Simulation summary

* HfO2 (001) [P42/nmc]/GeO2 (100) [P42/mnm] stack, lattice match 2: r2SCAN+rVV10 closest atomic contact across the interface 1.77 Å
* Fm-3m NaCl(100) on I-42d SiO2(110), fit 2: r2SCAN+rVV10 closest atomic contact across the interface 2.08 Å
* NdCd (100) [Pm-3m]/Ca2AsI (0001) [R-3m] stack, lattice match 3: r2SCAN+rVV10 closest atomic contact across the interface 3.16 Å, interfacial dipole energy -0.733 eV
* Ra (110) [Im-3m]/GeO2 (100) [P42/mnm] stack: r2SCAN+rVV10 closest atomic contact across the interface 2.57 Å, interfacial dipole energy -3.69 eV
* NbAs (001) [I41md]/NdSe (100) [Fm-3m] stack: r2SCAN+rVV10 closest atomic contact across the interface 2.60 Å, CPD 1.85 eV
* Sb (0001) [R-3m]/Ta3N5 (110) [Cmcm] stack: r2SCAN+rVV10 closest atomic contact across the interface 2.67 Å, interfacial dipole energy -0.29 eV
* I4/mmm TiGa3(001) on P4/nmm WO3(001): r2SCAN+rVV10 closest atomic contact across the interface 1.89 Å, interfacial dipole energy -1.67 eV
* Pnma Co2Si(001) on P63/mmc WSe2(0001): r2SCAN+rVV10 closest atomic contact across the interface 2.34 Å, interfacial dipole energy 0.35 eV
* Ag (111) [Fm-3m]/Na2O (111) [Fm-3m] stack: r2SCAN+rVV10 closest atomic contact across the interface 2.91 Å, interfacial dipole energy 1.86 eV
* Pm-3m HfIr3(110) on R-3c LaAlO3(10-14): r2SCAN+rVV10 closest atomic contact across the interface 2.01 Å, interfacial dipole energy 0.370 eV
* RuO2 (100) [P42/mnm]/Bi2Sn2O7 (110) [Fd-3m] stack: r2SCAN+rVV10 closest atomic contact across the interface 1.98 Å, interfacial dipole energy 0.73 eV
* P21/m HfTe3(001) on R-3c Al2O3(0001): r2SCAN+rVV10 closest atomic contact across the interface 2.85 Å, interfacial dipole energy -0.809 eV
* Rh (111) [Fm-3m]/ZrO2 (111) [Fm-3m] stack: r2SCAN+rVV10 closest atomic contact across the interface 2.09 Å, interfacial dipole energy 0.23 eV
* Si (111) [Fd-3m]/Cu2MgSiSe4 (010) [Pmn21] stack: r2SCAN+rVV10 closest atomic contact across the interface 2.26 Å
* Dy (0001) [P63/mmc]/MgF2 (100) [P42/mnm] stack: r2SCAN+rVV10 closest atomic contact across the interface 2.23 Å, interfacial dipole energy -0.531 eV
* Ti (10-11) [P63/mmc]/ZnSiAs2 (100) [I-42d] stack: r2SCAN+rVV10 closest atomic contact across the interface 2.44 Å, interfacial dipole energy -0.437 eV